First-principles data

We ran DFT-HSE06 on SrDy$_2$O$_4$ [Pnma] and found that its electronic permittivity is 3.72, its refractive index is 1.93, its birefringence is 0.047, its reflectance below the gap is 0.101 and its electronic polarisability is 11.6 Å³ per formula unit.
We ran r2SCAN with spin–orbit coupling on holes in SrLaAgSeS$_2$ [Cmcm] and found that its highest power factor over relaxation time (300 K) is 9.5 ×10¹⁰ W/(m K² s), its highest power factor over relaxation time (600 K) is 22 ×10¹⁰ W/(m K² s) and its highest power factor over relaxation time (900 K) is 31 ×10¹⁰ W/(m K² s).
We ran PET-OMAD-S (machine-learned potential) on BaSrIr$_2$Ge$_6$ [Amm2] and found that its formation energy is -0.57 eV/atom.
When PdAg$_6$Au [P4/mmm] is calculated with DFT-r2SCAN, the elastic constant (C11) is 146 GPa, the elastic constant (C12) is 103 GPa, the elastic constant (C13) is 104 GPa, the elastic constant (C33) is 146 GPa, the elastic constant (C44) is 54.4 GPa and the elastic constant (C66) is 52.7 GPa.
We ran r2SCAN shifted to the HSE06 gap on MgCd$_2$S$_3$ [Cmc2$_1$] and found that its refractive index at 589 nm (along a) is 2.26, its refractive index at 589 nm (along b) is 2.27 and its refractive index at 589 nm (along c) is 2.27.
We ran DFT-r2SCAN on Ca$_2$RuCu$_3$Ga$_4$ [P-4m2] and found that its plasma frequency is 4.51 eV, its rms Fermi velocity is 6.07 ×10⁵ m/s, its resistivity times mean free path is 15.6 ×10⁻¹⁶ Ω m², its lowest plasma frequency is 3.05 eV, its highest plasma frequency is 5.08 eV and its resistivity times mean free path along best axis is 12.6 ×10⁻¹⁶ Ω m².
When an Al-for-Mg substitution (Al$_{\mathrm{Mg}}$) in BaAg$_2$MgV$_2$O$_8$ [P-3] is calculated with r2SCAN with HSE06 band edges (remark: further charges may be stable), the unpaired electrons (charge +1) is 0.00 and the unpaired electrons (charge 0) is 1.
When YPd$_2$Ag$_3$ [P6/mmm] is calculated with DFT-r2SCAN, the formation energy is -0.35 eV/atom.
We ran PET-OMat-S (machine-learned potential) on BaCdMnO$_4$ [Fmm2] and found that its volume is 13.8 Å³/atom.
We ran DFT-r2SCAN on Ca$_2$Rh$_3$Al [R-3m] and found that its field gradient Vzz (Al) is -2.76 ×10²¹ V/m², its field gradient's asymmetry (Al) is 0.00, its quadrupole coupling size (Al) is 9.78 MHz and its highest NQR line (Al) is 2.93 MHz.
We ran r2SCAN+U on Ca$_2$MnSbO$_6$ [P2$_1$/m] and found that its elastic constant (C11) is 240 GPa, its elastic constant (C12) is 88.4 GPa, its elastic constant (C13) is 105 GPa, its elastic constant (C22) is 299 GPa, its elastic constant (C23) is 101 GPa and its elastic constant (C33) is 272 GPa.
When zinc-blende SnGe ((001) plane strained biaxially by +4.5%, remaining dimensions unchanged) is calculated with DFT-PBEsol, the mean distance to the nearest neighbour is 2.728 Å, the shortest distance from Ge to its first shell of neighbours is 2.728 Å and the longest distance from Ge to its first shell of neighbours is 2.728 Å.
We ran r2SCAN+rVV10 on Pb2CdO2Cl2 [C2/m] (at 300 K) and found that its cubic forces at classical thermal displacements percent of harmonic is 20, its four phonon percent of heat carrying phonons scattering is 15 and its tunnelling percent of conductivity is 6.
We ran DFT-r2SCAN on CuAuSb$_2$ [Amm2] and found that its unscreened plasma energy of free electrons is 5.66 eV, its least unscreened plasma energy over polarisations is 3.10 eV, its lowest plasmon is 12.81 eV, its plasmonic quality −ε1/ε2 at 633 nm is 0.29 and its sunlight absorbed by an opaque piece is 37 %.
We ran DFT-HSE06 on Na$_2$FeIO$_6$ [P2$_1$/c] and found that its calculated least direct gap is 3.21 eV and its calculated band gap with spin-orbit coupling is 2.99 eV.
We ran r2SCAN with spin–orbit coupling on holes in Sr2Ti6O11N2 [Cm] (remark: The holes are so heavy that they may hop rather than move in bands, which the calculation assumes) and found that its highest power factor over relaxation time (300 K) is 4.6 ×10¹⁰ W/(m K² s), its highest power factor over relaxation time (600 K) is 5.7 ×10¹⁰ W/(m K² s) and its highest power factor over relaxation time (900 K) is 7.3 ×10¹⁰ W/(m K² s).
When a C-for-O substitution (C$_{\mathrm{O}}$) in alpha-alumina [R-3c] is calculated with r2SCAN with HSE06 band edges (remark: further charges may be stable), the emission width at 300 K (electron capture at charge 0) is 0.80 eV.
We ran DFT-r2SCAN on Nb2NiB2 [Cmmm] and found that its states at the Fermi level is 0.49 per eV per atom.
When a (132)-oriented Cd$_3$TeSe$_2$ surface [Fdd2] is calculated with r2SCAN+rVV10, the surface energy is 0.43 J/m2.
We ran MACE-MPA-0 (machine-learned potential) on TiNi$_4$Au [F-43m] and found that its longitudinal speed of sound in a polycrystal is 5.367 km/s, its transverse speed of sound in a polycrystal is 2.736 km/s and its elastic Debye temperature is 390.7 K.
We ran r2SCAN+U, with HSE06's ε∞ on FeTiO3 [Cc] and found that its highest vibration at Γ, with the longitudinal shift is 803 cm⁻¹.
When an Al-for-Hf substitution (Al$_{\mathrm{Hf}}$) in hafnium titanate [P-1] is calculated with r2SCAN with HSE06 band edges, the zero phonon line (electron capture at charge 0) is 3.97 eV.
We ran r2SCAN+rVV10 on orthorhombic Sb$_2$Se$_3$ (100) with a tetragonal Ca$_4$As$_2$O (103) overlayer and found that its work of separation is 0.959 J/m², its shortest distance across is 2.38 Å and its interface dipole is -0.327 eV.
When SrPtGe$_3$ [I4mm] (+3.6% [001] uniaxial strain) is calculated with DFT-HSE06, the calculated band gap is 0.00 eV. Measurements on unstrained SrPtGe3 (BaNiSn3 type, I4mm) find a band gap of 0 eV (a metal, no gap).